First-principles data

Mo3NbSe7Te [P3m1, trigonal] was studied in PBEsol+DMFT, where its electronic heat capacity coefficient γ equals 8.09 mJ/(mol K²).